{"compound": "SnCu2Ca2", "space_group": "Cmmm", "method": "DFT-PBEsol", "unit cell volume [Å³]": 214.4, "number of atoms in the cell": 10}
{"compound": "hydrophilite (calcium dichloride)", "method": "revPBE+D3", "unit-cell volume (Z = 2) [Å³]": 163.6, "volume per atom [Å³]": 27.27}
{"compound": "Nb5Na3Rb2O15", "space_group": "R3c", "method": "r2SCAN+rVV10", "volume of the unit cell (hexagonal axes) [Å³]": 1896, "number of formula units Z": 6, "volume per atom [Å³]": 12.64}
{"compound": "cubic TaPb2ScO6", "space_group": "Fm-3m", "method": "MACE-MPA-0 (machine-learned potential)", "unit-cell volume [Å³]": 554.3, "number of atoms in the cell": 40}
{"compound": "W2RhIr", "space_group": "Pmm2", "method": "DFT-r2SCAN", "conventional cell volume [Å³]": 58.96, "number of formula units Z": 1}
{"compound": "NiV2O6 (nickel(II) metavanadate)", "space_group": "C2/m", "method": "r2SCAN+U", "unit cell volume (Z = 2) [Å³]": 198.7, "volume per atom [Å³]": 11.04}
{"compound": "ZrHfGeO6", "space_group": "P3m1", "method": "DFT-PBEsol", "unit-cell volume [Å³]": 91.72, "number of formula units Z": 1}
{"compound": "CoNiSi", "space_group": "F-43m", "method": "DFT-PBEsol", "volume of the unit cell [Å³]": 148.0, "number of atoms in the cell": 12}
{"compound": "Co2RhFe3", "space_group": "P4/mmm", "method": "DFT-PBEsol", "unit cell volume [Å³]": 69.96, "number of atoms in the cell": 6}
{"compound": "Pt7Fe2", "space_group": "P-31m", "method": "MACE-MPA-0 (machine-learned potential)", "volume of the unit cell (9 atoms) [Å³]": 135.4, "volume per atom [Å³]": 15.05}
{"compound": "perovskite CoTlF3", "method": "r2SCAN+U", "cell volume [Å³]": 70.75, "number of formula units Z": 1, "volume per atom [Å³]": 14.15}
{"compound": "HfN", "space_group": "P63/mmc", "method": "DFT-r2SCAN", "cell volume (4 atoms) [Å³]": 46.04}
{"compound": "TiZr2N", "space_group": "Immm", "method": "mBEEF", "volume of the conventional unit cell (Z = 2) [Å³]": 133.7, "volume per atom [Å³]": 16.72}
{"compound": "TaCuSe3", "space_group": "Amm2", "method": "PET-OMAD-S (machine-learned potential)", "unit cell volume (10 atoms) [Å³]": 197.8}
{"compound": "Ag2Te (disilver telluride)", "space_group": "I4/mmm", "method": "DFT (LDA)", "remark": "doubtful: it relaxed to a cell whose proportions differ from the given one's by over 8%", "unit-cell volume (6 atoms) [Å³]": 140.1, "volume per atom [Å³]": 23.35}
{"compound": "InNb3", "space_group": "Fm-3m", "method": "DFT-PBEsol", "unit cell volume (16 atoms) [Å³]": 292.0, "volume per atom [Å³]": 18.25}
{"compound": "Ga2InAs3", "space_group": "P3m1", "method": "DFT (LDA)", "unit cell volume [Å³]": 288.2, "number of atoms in the cell": 12, "volume per atom [Å³]": 24.01}
{"compound": "Ni2WV", "space_group": "Cmmm", "method": "DFT-r2SCAN", "unit cell volume (8 atoms) [Å³]": 99.12}
{"compound": "BiNiIn", "space_group": "F-43m", "method": "HSEsol", "volume of the unit cell (12 atoms) [Å³]": 249.4}
{"compound": "AlGaNP", "space_group": "P3m1", "method": "PET-MAD-S 1.6 (machine-learned potential)", "unit-cell volume [Å³]": 60.10, "number of atoms in the cell": 4, "volume per atom [Å³]": 15.02}
{"compound": "rock-salt CaO", "space_group": "Fm-3m", "method": "vdW-DF", "volume of the unit cell [Å³]": 116.8, "number of atoms in the cell": 8, "volume per atom [Å³]": 14.60}
{"compound": "W2MoInSe3", "space_group": "P2_1/m", "method": "DFT-r2SCAN", "unit-cell volume (14 atoms) [Å³]": 322.2, "volume per atom [Å³]": 23.01}
{"compound": "In4RbI5", "space_group": "I4/m", "method": "DFT-r2SCAN", "cell volume V (20 atoms) [Å³]": 883.0}
{"compound": "PbSe", "space_group": "F-43m", "method": "PBE+U", "volume of the unit cell (Z = 4) [Å³]": 327.5, "volume per atom [Å³]": 40.94}
{"compound": "Sn12SrK10", "space_group": "I-43m", "method": "DFT-r2SCAN", "unit-cell volume [Å³]": 1773, "number of formula units Z": 2}
{"compound": "Zr2SbO6", "space_group": "Cc", "method": "DFT-r2SCAN", "conventional cell volume [Å³]": 872.6, "number of formula units Z": 8}
{"compound": "GaMn2Sr3O9", "space_group": "P-3m1", "method": "r2SCAN+U", "unit cell volume (15 atoms) [Å³]": 169.3}
{"compound": "Au2La", "space_group": "Imma", "method": "DFT-PBE", "cell volume (12 atoms) [Å³]": 293.6}
{"compound": "HgZn5S6", "space_group": "P1", "method": "DFT-r2SCAN", "conventional cell volume [Å³]": 223.7, "number of atoms in the cell": 12}
{"compound": "ZrSeTe", "space_group": "R3m", "method": "PBE+D3(BJ)", "unit-cell volume (hexagonal axes, Z = 3) [Å³]": 243.3}
{"compound": "Ca2CdGeO5", "space_group": "Pmm2", "method": "PET-OMAD-S (machine-learned potential)", "unit cell volume [Å³]": 175.7, "number of atoms in the cell": 9, "volume per atom [Å³]": 19.52}
{"compound": "PbPtTi6", "space_group": "Pmna", "method": "DFT-r2SCAN", "conventional cell volume [Å³]": 274.4, "number of formula units Z": 2, "volume per atom [Å³]": 17.15}